Calculated properties

When Ir1 Nb6 Sn1 [Pm-3, cubic] is calculated with PET-MAD-S 1.6 (machine-learned potential), the lowest zone-center optical phonon frequency (negative if imaginary) is 86.80 1/cm.